Simulation summary

Ti<sub>2</sub>NiPd intermetallic in Cmmm; r²SCAN+rVV10; unit-cell volume (Z = 2) 113.0 Å³